Calculated properties

r2SCAN gives Zn₂Ag₂F₇ (space group No. 227) an interband imaginary permittivity ε″ at 3 eV of 0.30 and an interband imaginary permittivity ε″ at 5 eV of 0.61. MACE-MPA-0 (machine-learned potential) predicts that ordered Ga₀.₄Al₀.₆P₀.₆As₀.₄ (space group No. 160) (-0.5% biaxial strain in the (0001) plane) has a volume of 21.7 A^3/atom. r2SCAN+rVV10 gives GaLa₄SbN (space group No. 63) a ρ × λ (worst axis) of 36.9 ×10⁻¹⁶ Ω m². r2SCAN+rVV10 predicts that PuBrCl (space group No. 156) has a ρ × λ (worst axis) of 802 ×10⁻¹⁶ Ω m² and a charge-current spin polarization Pj of 100 %. LDA gives ordered Sn₀.₅Ge₀.₅Se₀.₇₅Te₀.₂₅ (space group No. 6) a calculated lowest direct band-gap energy E_dir of 0.556 eV. r2SCAN gives ordered In₀.₇₅Ga₀.₂₅As (space group No. 139) (at 1.5 GPa) a volume of 21.7 A^3/atom. r2SCAN predicts that BaAg2SiF8 (space group P2/m) has a hole effective mass along b of 4.5 m_0, a valence-band hole effective mass at an angle of 18° to c of 31 m_0 and a hole effective mass at 18° from the normal to the bc plane of 47 m_0. r2SCAN+rVV10 shifted to the HSE06 gap predicts that C₂₆H₂₄Cl₂N₈NiO₁₀S₂ (space group No. 2) has a direct absorption onset at α = 1 μm⁻¹ of 3.93 eV, a calculated absorption edge offset above Eg of 0.43 eV, a direct absorption onset at α = 10 μm⁻¹ of 4.04 eV, an α_direct at λ = 589 nm of 0.00 per μm and a η_max of an ideal 0.5 μm thick solar cell (direct transitions only) of 0.1 %. PBEsol predicts that Ag₆Au (space group No. 166) (at 5 GPa) has a calculated band-gap energy of 0.00 eV. r2SCAN predicts that Ba8Ag2Au3 (space group Cmmm) has an interband imaginary permittivity ε″ at 0.5 eV of 69, an interband imaginary permittivity ε″ at 0.75 eV of 31, an interband imaginary permittivity ε″ at 1 eV of 27, an interband imaginary permittivity ε″ at 1.25 eV of 19, an interband imaginary permittivity ε″ at 1.5 eV of 10 and an interband imaginary permittivity ε″ at 2 eV of 3.7. SevenNet-0 (machine-learned potential) predicts that SnZn₂CaSi (space group No. 119) has a volume of 20.9 A^3/atom. r2SCAN predicts that ScAg2Sn (space group P4/nmm) has a crystallographic density Dx of 7.68 g/cc, a formation energy ΔEcp relative to the most competing phases of 24 meV/atom, an energy of cohesion of 3.61 eV/atom and a total DOS at the Fermi energy of 0.31 per eV per atom. r2SCAN gives La₆Ge₃S₁₄ (space group No. 143) an elastic constant C15 of 0.2 GPa. r2SCAN+rVV10 predicts that C₆H₇ClO₃ (space group No. 62) has a ⟨V_Bader⟩(C) of 9.2 Å3, a ⟨V_Bader⟩(H) of 4.9 Å3, a ⟨V_Bader⟩(O) of 15.3 Å3 and a ⟨V_Bader⟩(Cl) of 33.4 Å3. r2SCAN+rVV10 with the gap of HSE06, with independent particles gives TcVN₄H₄ (space group No. 57) a largest principal refractive index at 1550 nm of 3.44. r2SCAN predicts that In₂FeHf₆ (space group No. 189) has an elastic constant C11 of 174 GPa, an elastic constant C12 of 94.5 GPa, an elastic constant C13 of 76.7 GPa, an elastic constant C33 of 177 GPa and an elastic constant C44 of 75.0 GPa. r2SCAN predicts that ordered LaCuGe₀.₅Si₀.₅ (space group No. 187) has an energy of the highest-frequency phonon mode of 38 meV. r2SCAN+U+rVV10 gives C₆H₁₂K₂MnN₈O₁₆ (space group No. 2) a K 3p electron count per atom (filled states) of 6.0, an occupied K 3p band centre relative to the VBM of -12.03 eV, a Mn 3d electron count per atom (filled states) of 5.2, an occupied Mn 3d band centre relative to the VBM of -2.32 eV, a C 2p electron count per atom (filled states) of 2.1 and an occupied C 2p band centre relative to the VBM of -5.53 eV. HSE06 predicts that CaSrGe (space group No. 62) has a calculated Eg^dir of 0.88 eV and a calculated band gap including spin-orbit coupling of 0.86 eV. r2SCAN + SOC gives Fe₂CaAsN (space group No. 63) an orbital moment μL of Fe for b-axis magnetisation of 0.063 μ_B and an orbital moment μL of Fe for spins parallel to the a axis of 0.032 μ_B. r2SCAN with HSE06 band edges gives a missing Sb atom in IrSbS (space group No. 61) (remark: further charges may be stable) a ZPL position for hole capture by a center of charge -1 of 1.11 eV, a dFC (hole capture, initial charge state -1) of 0.07 eV, a free-to-bound emission peak (radiative hole capture, initial q = -1) of 1.04 eV and an emission linewidth at 300 K for hole capture by the -1 charge state of 0.14 eV. r2SCAN predicts that Ca3NiZn3 (space group C2/m) has an orbital-resolved DOS at EF for Ca 3d (eV⁻¹ per Ca atom) of 0.56, an orbital-resolved DOS at EF for Ni 3d (eV⁻¹ per Ni atom) of 0.46 and an orbital-resolved DOS at EF for Zn 3d (eV⁻¹ per Zn atom) of 0.006. HSE06 gives GdK₃Cl₆ (space group No. 148) a calculated Eg^dir of 6.60 eV. r2SCAN gives Cr23C6-type Fe₂₃B₆ a shear modulus of 91 GPa and an E of 236 GPa.